Computed values

crystal & symmetry & method & result \\
\hline
Li3CuI4 & Amm2 & PBEsol & volume of the unit cell 480.4 Å³; number of atoms in the cell 16; volume per atom 30.02 Å³ \\
C$_{12}$H$_9$GdN$_2$O$_8$ & Cc & r²SCAN+rVV10 & conventional cell volume (128 atoms) 1298 Å³; volume per atom 10.14 Å³ \\
LiTaO$_2$ & P6$_3$/mmc & MACE-MPA-0 (machine-learned potential) & cell volume V (8 atoms) 78.86 Å³; volume per atom 9.857 Å³ \\
Cu$_{16}$Cd$_8$Sn$_7$ReTe$_{16}$S$_{16}$ & Fmm2 & r²SCAN+rVV10 & unit cell volume (256 atoms) 6354 Å³ \\
K2WCl6 & Fm-3m & PET-OMat-S (machine-learned potential) & cell volume V 1020 Å³; number of formula units Z 4; volume per atom 28.34 Å³ \\
Ca$_2$HgAs$_2$ & Cmc2$_1$ & r²SCAN+rVV10 & volume of the unit cell (Z = 4) 498.0 Å³; volume per atom 24.90 Å³ \\
V2W3CN4 & P3m1 & PBEsol & unit cell volume 94.75 Å³; number of atoms in the cell 10; volume per atom 9.475 Å³ \\
KLaHf$_2$O$_6$ & P4/mmm & PBEsol & unit-cell volume 135.8 Å³; number of formula units Z 1 \\
AlGa$_3$N$_4$ & Pm-3m & GFN1-xTB (tight binding) & volume of the conventional unit cell 86.94 Å³; number of atoms in the cell 8; volume per atom 10.87 Å³ \\
Ta2O5 & Pbam & SevenNet-0 (machine-learned potential) & unit cell volume (Z = 2) 259.8 Å³; volume per atom 18.56 Å³ \\
Lu$_4$ZrSn$_3$O$_{14}$ & R-3m & PBEsol & unit cell volume (hexagonal axes) 824.7 Å³; number of formula units Z 3; volume per atom 12.49 Å³ \\
LaTiNO$_2$ & I2$_1$2$_1$2$_1$ & HISS & unit cell volume (20 atoms) 240.9 Å³ \\